Computed values

Formula & Symmetry & Functional & Remark & Total spin moment per formula unit [μB] \\
\hline
Co1 F5 In1 & #15 & r²SCAN+U & - & 0.00 \\
Mo4 P7 Si2 & #160 & optB88-vdW & - & 0.00 \\
O8 Si2 V3 & #7 & r²SCAN+U & - & 0.00 \\
As1 Tl3 & #221 & DFT (r2SCAN) & - & 0.00 \\
La5B4N9 & Pbcm & DFT (r2SCAN) & - & 0.00 \\
Al2 Co3 Fe1 & #123 & HSEsol & - & 5.52 \\
Mg1 Na2 S4 Sn1 & #10 & r²SCAN+rVV10 & - & 0.00 \\
PtUTe & Imm2 & DFT (PBE) & - & 2.83 \\
Ag7 Cr5 O12 & #5 & DFT (r2SCAN) & another spin order may be lower & 15.00 \\
lithium borocarbide & #160 & DFT (r2SCAN) & - & 0.00 \\
Al3 Y5 & #193 & DFT (r2SCAN) & the magnetic order is undecided & 0.30 \\
Sb3 Si2 & #11 & r²SCAN+rVV10 & - & 0.00 \\
Cu1 Pd1 S6 & #2 & r²SCAN+rVV10 & - & 0.00 \\
Br1 Mn1 S2 Sb1 & #12 & HSEsol & other calculations of this phase find no net moment & 5.0 \\
O6 Ru1 Ti2 & #149 & hybrid DFT (HSE06) & another spin order may be lower & 2.00 \\
Bi2 Pd1 & #140 & r²SCAN+rVV10 & - & 0.00 \\